Q: What does r2SCAN give for TiSe2 (P42/mnm)?
A: The conventional cell volume (6 atoms) is 136.5 Å³.

Q: What does PET-OMat-S (machine-learned potential) give for MoCo4Pt (F-43m)?
A: The conventional cell volume (24 atoms) is 291.3 Å³.

Task: estimate the r2SCAN+rVV10 result for Zr2Sb (I4/mmm).
Answer: conventional cell volume 269.6 Å³, number of atoms in the cell 12 and volume per atom 22.47 Å³

Q: What does HSE06 give for Zr6AlGa2N3 (C2/m)?
A: The conventional cell volume (24 atoms) is 385.2 Å³.

Q: What does LDA give for rocksalt InN (Fm-3m)?
A: The conventional cell volume (8 atoms) is 98.14 Å³.

Task: estimate the PBE result for Cs2ZrWCl6 (P-3m1).
Answer: conventional cell volume 293.5 Å³ and number of atoms in the cell 10

Task: estimate the LDA result for MgAuSb (F-43m).
Answer: conventional cell volume 260.9 Å³ and number of formula units Z 4

Task: estimate the PBE result for HfSi (Cmmm).
Answer: conventional cell volume (Z = 2) 70.98 Å³ and volume per atom 17.74 Å³

Q: What does r2SCAN give for BaMg (Pm-3m)?
A: The conventional cell volume is 84.10 Å³ and the number of atoms in the cell is 2.

Task: estimate the r2SCAN+rVV10 result for K3LaSb2Te6 (C2/m).
Answer: conventional cell volume (Z = 2) 871.2 Å³

Q: What does r2SCAN+rVV10 give for Tl2Sr3Cl8 (C2/m)?
A: The conventional cell volume (Z = 2) is 912.6 Å³.

Task: estimate the r2SCAN+SOC result for Sr2LaCu (P4mm).
Answer: conventional cell volume 149.7 Å³ and number of formula units Z 1